Calculated properties

ordered Mg₀.₂₅Hg₀.₇₅Se₀.₇₅Te₀.₂₅ (P3m1)
functional: MS0
conventional cell volume (8 atoms): 238.2 Å³
volume per atom: 29.77 Å³

HfTi3P2 (I4mm)
functional: MACE-MPA-0 (machine-learned potential)
cell volume V: 183.5 Å³
number of formula units Z: 2

TlTi₃C₂ (P6₃/mmc)
functional: DFT-r2SCAN
volume of the unit cell: 162.4 Å³
number of formula units Z: 2

Zn₄Cd₂S₃Te₃ (P3m1)
functional: PET-OMAD-S (machine-learned potential)
cell volume V: 303.9 Å³
number of atoms in the cell: 12
volume per atom: 25.32 Å³

Cu₆WTi₂ (P6/mmm)
functional: EAM (force field)
volume of the conventional unit cell: 124.6 Å³
number of formula units Z: 1

BiCaO₃ (R-3)
functional: DFT-PBEsol
volume of the unit cell (hexagonal axes): 450.5 Å³
number of formula units Z: 6

GaCsS₂-mC16
functional: PET-OMat-S+D3(BJ) (machine-learned potential)
conventional cell volume: 490.4 Å³
number of atoms in the cell: 16

SnAuCu (I4/mmm)
functional: DFT (LDA)
cell volume V (Z = 4): 208.2 Å³